RPBE predicts that Ho3Ni6Ge2 (#229) (compare: mixture) (remark: 4f levels left out) has a V_RPBE of 16.18 Å³ per atom and a RPBE formation energy of -0.569 eV/atom. RPBE predicts that Fe5Co4Al (#123) (compare: mixture) has a V_RPBE of 11.99 Å³ per atom, a RPBE formation energy of -0.136 eV/atom and a maximum local magnetic moment (RPBE) of 2.87 μB. RPBE predicts that Ta6RhAu (Pm-3) (compare: elements) has a V_RPBE of 17.89 Å³ per atom and a RPBE formation energy of -0.184 eV/atom.